Calculated properties

Task: estimate the DFT-PBEsol result for tetragonal Li2CuSn2 in I41/amd.
Answer: unit-cell volume 369.0 Å³ and number of formula units Z 4